| Compound | Space group | System | Theory | Remark | Result |
|---|---|---|---|---|---|
| melt-quenched amorphous O-Zr (33.3 at.% Zr, balance O) | - | substitutional Ag impurity at the Zr site (Ag_Zr), average over sites | HSE06 | this method failed its lab check; a learned potential made the glass | effective correlation energy U (charge -2) 0.40 eV |
| CaGeSeO6 | P-31c | at 600 K | r2SCAN | - | median speed (heat carriers along the best direction) 3.1 km/s; median lifetime (heat carriers along the best direction) 4.1 ps |
| NpCe3Na4S8 | R-3m | - | r2SCAN shifted to the HSE06 gap | - | calculated onset above band gap 0.10 eV; onset of direct absorption at 10 per μm 2.78 eV; direct absorption at 589 nm 2.1 per μm; efficiency of an ideal solar cell 0.5 μm thick by direct absorption 19.9 % |
| TiZn2 contact to Ge(100) | - | - | r2SCAN | - | interface energy 0.56 J/m² |